Compound  Space group  Method  Superconducting temperature at other mu star without 4f moments (0.10) [K]  Superconducting temperature at other mu star without 4f moments (0.16) [K]
Nd3Ga  Pm-3m  r²SCAN  13  11
MgZn2-type DyMg₂  -  r²SCAN  0.69  0.14